Computed values

compound; symmetry; system; theory; remark; result
Ir4CoAl5; P4/mmm; +2.4% biaxial strain in the (001) plane, other dimensions held; PBEsol+DMFT; -; electronic specific-heat coefficient γ 8.53 mJ/(mol K²)
Rb2Mn3S4 (rubidium manganese sulfide); Ibam; -; r²SCAN+rVV10; -; "vibrational entropy S_vib at T = 50 K 42.3 J/(mol K); vibrational entropy S_vib at T = 100 K 114.3 J/(mol K); vibrational entropy S_vib at T = 200 K 229.5 J/(mol K); vibrational entropy S_vib at T = 298 K 309.6 J/(mol K); vibrational entropy S_vib at T = 600 K 460.8 J/(mol K); vibrational entropy S_vib at T = 1000 K 574.2 J/(mol K)"
Ni5SbTe2; I4/mmm; at 8 GPa; PBEsol+DMFT; -; electronic specific-heat coefficient γ 18.344 mJ/(mol K²)
Cu2HfP2; P-3m1; -; DFT-PBEsol; -; "lowest zone-center optical phonon frequency (negative if imaginary) 112.9 cm⁻¹; average linear CTE at room temperature 10.94 10⁻⁶/K; Grüneisen γ(300 K) 1.929; heat capacity at room temperature under constant pressure 115.25 J/(mol K); entropy S at T = 298.15 K 152.90 J/(mol K)"
Ti5MnRu4; P4/mmm; -; DFT-r2SCAN; -; "energy above the convex hull 5 meV per atom; atomization energy per atom 5.88 eV per atom; density of states at the Fermi level 0.33 per eV per atom; γ_band 7.8 mJ/(mol K²); mass density 8.14 g/cm3"
LaTiIr2Al intermetallic; I-4m2; -; DFT-r2SCAN; -; "energy above the convex hull 0.0 meV per atom; atomization energy per atom 6.23 eV per atom; density of states at the Fermi level 0.71 per eV per atom; γ_band 8.45 mJ/(mol K²); mass density 10.25 g/cm3; formation energy with SOC -0.933 eV per atom"
Sn0.46Ga0.35Zn0.19O1.64 glass; -; -; r²SCAN+rVV10; a learned potential made the glass; "vibrational entropy S_vib at room temperature 2.39 k_B per atom; zero-point vibrational energy (ZPVE) 68.0 meV per atom"
BaCaMgIn; F-43m; -; DFT-r2SCAN; -; "energy above the convex hull 65 meV per atom; atomization energy per atom 2.37 eV per atom; density of states at the Fermi level 0.72 per eV per atom; γ_band 6.80 mJ/(mol K²); mass density 3.82 g/cm3"
Hf0.49Ti0.29Al0.22O1.89 glass; -; -; r²SCAN+rVV10; a learned potential made the glass; "vibrational entropy S_vib at room temperature 2.14 k_B per atom; zero-point vibrational energy (ZPVE) 74.6 meV per atom"
ThPo2Cl2; C2/m; -; r²SCAN+rVV10; -; "energy above the convex hull 51 meV per atom; atomization energy per atom 4.36 eV per atom; density of states at the Fermi level 0.21 per eV per atom; γ_band 2.45 mJ/(mol K²); mass density 7.10 g/cm3; formation energy with SOC -1.552 eV per atom"
Ag2PdAuCl8 (silver palladium gold chloride); P-1; -; r²SCAN+rVV10; -; "energy above the convex hull 33 meV per atom; atomization energy per atom 2.68 eV per atom; density of states at the Fermi level 0.41 per eV per atom; γ_band 11.6 mJ/(mol K²); mass density 4.74 g/cm3; formation energy with SOC -0.598 eV per atom"
ordered CdSnSb0.5As1.5; C2; -; r²SCAN+rVV10; -; "vibrational entropy S_vib at T = 50 K 30.0 J/(mol K); vibrational entropy S_vib at T = 100 K 69.2 J/(mol K); vibrational entropy S_vib at T = 200 K 126.4 J/(mol K); vibrational entropy S_vib at T = 298 K 163.6 J/(mol K); vibrational entropy S_vib at T = 600 K 232.0 J/(mol K); vibrational entropy S_vib at T = 1000 K 282.4 J/(mol K)"
Nb3W2Mo3; Immm; -; DFT-r2SCAN; -; "energy above the convex hull 51 meV per atom; atomization energy per atom 6.58 eV per atom; density of states at the Fermi level 0.48 per eV per atom; γ_band 9.04 mJ/(mol K²); mass density 11.79 g/cm3; formation energy with SOC -0.059 eV per atom"
ordered MgZr0.5Ti0.5; -; (110) film, approximately 8 Å thick, with Zn on the outermost Mg sites; PBEsol+DMFT; -; electronic specific-heat coefficient γ 3.930 mJ/(mol K²)
SrAuIn3 intermetallic; I4mm; -; DFT-r2SCAN; -; "energy above the convex hull 0.0 meV per atom; atomization energy per atom 3.05 eV per atom; density of states at the Fermi level 0.37 per eV per atom; γ_band 4.35 mJ/(mol K²); mass density 7.90 g/cm3; formation energy with SOC -0.577 eV per atom"
TiTa3Nb4 intermetallic; P4/mmm; -; DFT-r2SCAN; -; "energy above the convex hull 33 meV per atom; atomization energy per atom 6.76 eV per atom; density of states at the Fermi level 1.47 per eV per atom; γ_band 27.76 mJ/(mol K²); mass density 11.12 g/cm3; formation energy with SOC 0.026 eV per atom"
TiNb2Mo5 intermetallic; I4/mmm; -; DFT-r2SCAN; -; "energy above the convex hull 39 meV per atom; atomization energy per atom 5.81 eV per atom; density of states at the Fermi level 0.67 per eV per atom; γ_band 12.72 mJ/(mol K²); mass density 9.19 g/cm3"
LiCuO (lithium copper oxide); I4/mmm; -; DFT-r2SCAN; -; "C_V at 50 K 10.8 J/(mol K); C_V at 100 K 24.6 J/(mol K); C_V at 200 K 46.2 J/(mol K); C_V at 298 K 57.9 J/(mol K); C_V at 600 K 69.6 J/(mol K); C_V at 1000 K 72.9 J/(mol K)"
Hf2MoSe4Te2; P-6m2; -; PBEsol+DMFT; -; electronic specific-heat coefficient γ 4.608 mJ/(mol K²)
ZrTiSn intermetallic; P-62m; -; PBEsol+DMFT; -; electronic specific-heat coefficient γ 5.496 mJ/(mol K²)
VSn2S6; R-3; sheet, 1 layer; PBEsol+DMFT; -; electronic specific-heat coefficient γ 12.807 mJ/(mol K²)
SrMg5Bi4 intermetallic; P-3m1; -; r²SCAN+rVV10; -; "C_V at 50 K 108 J/(mol K); C_V at 100 K 181 J/(mol K); C_V at 200 K 227 J/(mol K); C_V at 298 K 239 J/(mol K); C_V at 600 K 247 J/(mol K); C_V at 1000 K 248 J/(mol K)"
BaCu2O2 (barium copper oxide); I41/amd; -; harmonic phonons in HSE06 (as a correction to r²SCAN's); -; "vibrational contribution to the entropy at T = 298 K at the HSE06 level 159.0 J/(mol K); lattice heat capacity at 298 K from HSE06 harmonic phonons 107.0 J/(mol K); high-to-low edge ratio of the lowest-lying vibrational band gap with the HSE06 hybrid functional (1 for a gapless spectrum) 1.61; HSE06 highest zone-center phonon frequency without the non-analytical correction 607 cm⁻¹; minimum phonon frequency ω_min from the HSE06 hybrid functional (negative if imaginary, otherwise 0) 0 cm⁻¹; lowest HSE06 optical phonon frequency at Γ (negative if imaginary) 59 cm⁻¹"
Fe2Pt3Cu2 intermetallic; Cmmm; -; DFT-r2SCAN; -; "energy above the convex hull 90 meV per atom; atomization energy per atom 5.08 eV per atom; density of states at the Fermi level 0.55 per eV per atom; γ_band 9.03 mJ/(mol K²); mass density 14.47 g/cm3; formation energy with SOC -0.183 eV per atom"